crystal & symmetry & system & method & remark & ΔEf [eV per atom] & observed \\
\hline
Ca3MgO4 & Pmmm & - & mBEEF & - & -3.04 & - \\
ScSbTe3 & Cmc21 & - & rev-vdW-DF2 & - & -0.65 & - \\
BaSrCa2S4 & Imma & - & r²SCAN+rVV10 & - & -2.44 & - \\
Ga3N2P & Cmc21 & - & vdW-DF-C09 & doubtful: it includes the strain energy of another functional's geometry & -0.56 & - \\
huntite-type terbium aluminium borate & - & - & r2SCAN & - & -3.09 & - \\
Ni3Sb & Cmcm & - & r2SCAN & - & -0.06 & Ni3Sb (δ, Pmmn): formation enthalpy -75.3 kJ/mol, or -0.195 eV/atom \\
BaRhPdBi2 & P21/m & - & PBEsol & - & -0.56 & - \\
La2MnPt3As4 & P-4m2 & ferromagnetic & r2SCAN & - & -1.02 & - \\
Rb4(O2)2Cl & P2/m & - & r²SCAN+rVV10 & - & -1.28 & - \\
Ba2Pd6GeAs & R-3m & - & r2SCAN & - & -0.70 & - \\
SrGaAl & P-6m2 & - & r2SCAN & - & -0.46 & - \\
Mg14VGa & Amm2 & - & r2SCAN & - & 0.02 & - \\